{"compound": "Ag1 Fe1 Sc2", "space_group": "No. 123", "method": "PBEsol+DMFT", "linear specific heat coefficient γ [mJ/(mol K²)]": 6.020}
{"compound": "Co3 Ga2 Ge1", "space_group": "No. 65", "method": "PBEsol+DMFT", "linear specific heat coefficient γ [mJ/(mol K²)]": 32.982}
{"compound": "ZrTaCrC", "space_group": "P-6m2", "method": "PBEsol+DMFT", "linear specific heat coefficient γ [mJ/(mol K²)]": 16.680}
{"compound": "As1 Ba1 Ni1 P1 V1", "space_group": "No. 20", "method": "PBEsol+DMFT", "linear specific heat coefficient γ [mJ/(mol K²)]": 36.315}
{"compound": "Nb1 O3 Sr1", "space_group": "No. 127", "method": "PBEsol+DMFT", "linear specific heat coefficient γ [mJ/(mol K²)]": 4.640}
{"compound": "Ga1 Pd2 Zr1", "space_group": "No. 225", "method": "PBEsol+DMFT", "linear specific heat coefficient γ [mJ/(mol K²)]": 6.300}
{"compound": "Co3 Si1", "system": "slab cut parallel to the (100) plane, about 8 Å thick", "method": "PBEsol+DMFT", "linear specific heat coefficient γ [mJ/(mol K²)]": 43.44}
{"compound": "Ru3 Si2 W1(110) surface", "space_group": "No. 123", "system": "8.1 Å film", "method": "PBEsol+DMFT", "linear specific heat coefficient γ [mJ/(mol K²)]": 7.362}
{"compound": "Ag1 Ni2 S4", "space_group": "No. 10", "system": "at 9 GPa", "method": "PBEsol+DMFT", "linear specific heat coefficient γ [mJ/(mol K²)]": 5.950}
{"compound": "FeCo5", "space_group": "P4/mmm", "method": "PBEsol+DMFT", "linear specific heat coefficient γ [mJ/(mol K²)]": 76.14}
{"compound": "MoNi4", "space_group": "R-3m", "system": "on the lattice of MoPd4", "method": "PBEsol+DMFT", "linear specific heat coefficient γ [mJ/(mol K²)]": 76.25}
{"compound": "C3 Hf2 Mo2", "space_group": "No. 166", "method": "PBEsol+DMFT", "linear specific heat coefficient γ [mJ/(mol K²)]": 8.645}